Calculated properties

## cubic Cu4 Hf1 S3 (P$\bar{4}$3m)
HSE06 results
volume of the unit cell (Z = 1): 130.5 Å³
volume per atom: 16.31 Å³

## orthorhombic H2 I4 K1 Rb1 (I222)
MACE-MPA-0 (machine-learned potential) results
cell volume: 608.4 Å³
number of atoms in the cell: 16

## rhombohedral Al1 Ga1 Se3 (R32)
PBEsol results
unit cell volume (hexagonal axes, 30 atoms): 626.6 Å³

## tetragonal Nb1 O6 Pb1 Sr2 (I4/m)
PBE results
cell volume V: 298.8 Å³
number of atoms in the cell: 20

## rhombohedral N1 Y5 (R$\bar{3}$m)
LDA results
cell volume V (hexagonal axes): 443.5 Å³
number of formula units Z: 3
volume per atom: 24.64 Å³

## orthorhombic N2 Sc1 Y1 (Pmmn)
PET-OMat-S (machine-learned potential) results
unit cell volume: 105.2 Å³
number of formula units Z: 2
volume per atom: 13.15 Å³

## NiAu2 (I4/mmm)
PBEsol results
conventional cell volume (6 atoms): 88.66 Å³

## tetragonal Ge4 Hf1 Pd2 Ti1 (P4mm)
HISS results
volume of the conventional unit cell: 129.1 Å³
number of formula units Z: 1